* Pd(AsF6)Br (space group P1): r2SCAN+rVV10 atomic volume 15.4 A^3/atom
* Ge3AsP (space group C2/m, no. 12): HSE atomic volume 24.5 A^3/atom
* CdSn3Se2Te2 (space group R3m, no. 160): GGA-PBEsol atomic volume 27.6 A^3/atom
* ZnGeC (space group P1, no. 1), nonmagnetic calculation: r²SCAN atomic volume 16.8 A^3/atom
* hexagonal erbium trihydride: r²SCAN atomic volume 9.1 A^3/atom
* ZnBeS2 (space group Pna21, no. 33): HSE atomic volume 16.9 A^3/atom
* GeMo2N4 (space group Amm2, no. 38): r²SCAN atomic volume 11.4 A^3/atom
* Sr3Zr2Ti(BO3)6 (space group P-1): r²SCAN atomic volume 11.9 A^3/atom
* PbHg2O2(SO4) (space group P-1, no. 2): r²SCAN atomic volume 15.9 A^3/atom
* Ba2ZnWSe6 (space group Fm-3m): r²SCAN atomic volume 26.2 A^3/atom
* Cd2MgSe2Te (space group Immm, no. 71): r2SCAN+rVV10 atomic volume 23.6 A^3/atom
* Zn2SiGeSe6 (space group R3, no. 146): LDA atomic volume 21.1 A^3/atom